{"formula": "PdInGa₄", "sg": "I4/mcm, tetragonal", "xc": "DFT (r2SCAN)", "mean Bader basin volume (Pd) [Å³]": 18.8, "mean Bader basin volume (In) [Å³]": 20.2, "mean Bader basin volume (Ga) [Å³]": 18.1}
{"formula": "BaLa₂Cr₂TiO₉ (110) surface", "sg": "Cmmm, orthorhombic", "case": "top layer a half layer of BaO, then CrO₂, from the bulk band edges", "xc": "hybrid DFT (HSE06)", "surface electron affinity [eV]": 0.8}